Calculated properties

Y₄Ge₂N (I4/mmm, No. 139) by r2SCAN+rVV10 → cell volume V (Z = 2) 316.7 Å³
Y2O2BrI (P4mm) by rVV10 → cell volume V 134.3 Å³, number of atoms in the cell 6, volume per atom 22.39 Å³
PtPdIr6Si4 (Pm) by PET-OMat-S (machine-learned potential) → cell volume V (12 atoms) 167.7 Å³
Ir₂PuSi₂ (P4/nmm, No. 129) by DFT-r2SCAN (remark: not the ground state) → cell volume V (10 atoms) 168.4 Å³
ScRhPt2 (P4/mmm) by HISS → cell volume V 60.57 Å³, number of atoms in the cell 4, volume per atom 15.14 Å³
Al₇Ru₉ (Pm3̄m, No. 221) by DFT-r2SCAN → cell volume V (Z = 1) 214.2 Å³
Pt2GeSi (P4/mmm) by DFT-PBE → cell volume V (4 atoms) 63.60 Å³
ScSb (Pm-3m) by DFT-r2SCAN → cell volume V 47.44 Å³, number of formula units Z 1
scandium aluminate (R3c, No. 161) by DFT-PBE → cell volume V (hexagonal axes) 302.0 Å³, number of atoms in the cell 30
Pt₄Ge (Cmmm, No. 65) by DFT-r2SCAN → cell volume V 161.0 Å³, number of atoms in the cell 10, volume per atom 16.10 Å³
CaRuSb2Te6 (P2/m) by DFT-r2SCAN → cell volume V 641.2 Å³, number of formula units Z 2, volume per atom 32.06 Å³
BAl₂PAs₂ (P3m1, No. 156) by DFT-PBEsol → cell volume V 114.1 Å³, number of atoms in the cell 6, volume per atom 19.01 Å³
WZr₂N₄ (P2₁, No. 4) by DFT-r2SCAN → cell volume V 514.1 Å³, number of atoms in the cell 42, volume per atom 12.24 Å³
Sm2Ge2O7 (P21/c) by DFT-r2SCAN → cell volume V (Z = 4) 565.4 Å³
Nb₄Ta (R3̄m, No. 166) by OFR2 → cell volume V (hexagonal axes) 265.3 Å³, number of atoms in the cell 15
nickel monophosphide (Cmc2₁, No. 36) by DFT-r2SCAN → cell volume V 693.8 Å³, number of formula units Z 28, volume per atom 12.39 Å³